DFT results

Compound & Symmetry & Theory & Result & observed \\
\hline
strontium uranate & Pbcm & r²SCAN & E_above_hull 19 meV per atom; atomization energy per atom 6.54 eV atom⁻¹; density ρ 7.22 g/cm^3; E_form (SOC) -3.469 eV atom⁻¹ & formation enthalpy -1990.8 kJ/mol (β, 298 K) \\
rubidium trimolybdate & C2/c & r²SCAN & E_above_hull 0.0 meV per atom; atomization energy per atom 5.33 eV atom⁻¹; density ρ 3.88 g/cm^3 & - \\
C18H48GeSi3Sn & R3 & r²SCAN+rVV10 & E_above_hull 72 meV per atom; atomization energy per atom 4.02 eV atom⁻¹; density ρ 1.36 g/cm^3; E_form (SOC) -0.173 eV atom⁻¹ & - \\
Br4KV & P-1 & r²SCAN+U+rVV10 & E_above_hull 51 meV per atom; density ρ 3.79 g/cm^3 & - \\
AgAu3S2 & R-3m & r²SCAN+rVV10 & E_above_hull 34 meV per atom; atomization energy per atom 3.52 eV atom⁻¹; density ρ 9.31 g/cm^3; E_form (SOC) -0.039 eV atom⁻¹ & - \\
CuKP2Se5 & P21/c & r²SCAN+rVV10 & E_above_hull 0.0 meV per atom; atomization energy per atom 3.29 eV atom⁻¹; density ρ 4.06 g/cm^3 & - \\
FrLi2P & Pmmn & r²SCAN+rVV10 & E_above_hull 0.0 meV per atom; density ρ 4.38 g/cm^3; E_form (SOC) -0.638 eV atom⁻¹ & - \\
Cl6Li2Ti & R-3 & r²SCAN+rVV10 & E_above_hull 0.0 meV per atom; atomization energy per atom 3.78 eV atom⁻¹; density ρ 2.42 g/cm^3 & - \\
Cd2K2O3 & P21/c & r²SCAN & E_above_hull 0.0 meV per atom; atomization energy per atom 3.05 eV atom⁻¹; density ρ 4.58 g/cm^3 & - \\
C7H4CuNS2 & I-4 & r²SCAN+rVV10 & E_above_hull 215 meV per atom; atomization energy per atom 5.19 eV atom⁻¹; density ρ 2.05 g/cm^3 & - \\
H2KO3PS & Cm & r²SCAN & E_above_hull 0.0 meV per atom; atomization energy per atom 4.18 eV atom⁻¹; density ρ 2.20 g/cm^3 & - \\
C5H10Cl4N3O2P3 & P-1 & r²SCAN+rVV10 & E_above_hull 175 meV per atom; atomization energy per atom 4.15 eV atom⁻¹; density ρ 1.82 g/cm^3 & - \\